| formula | symmetry | functional | remark | result |
|---|---|---|---|---|
| monoclinic CoHoB5O10 | #14 | r2SCAN+U | - | stiffness coefficient c11 229 GPa; stiffness coefficient c12 106 GPa; stiffness coefficient c13 138 GPa; stiffness coefficient c22 271 GPa; stiffness coefficient c23 122 GPa; stiffness coefficient c33 287 GPa |
| largely disordered PdZr/amorphous Al2O3 interface, interfacial oxygen 7 nm⁻² | - | r2SCAN with HSE06 band edges | a learned potential made the glass; doubtful | p-type SBH 4.559 eV |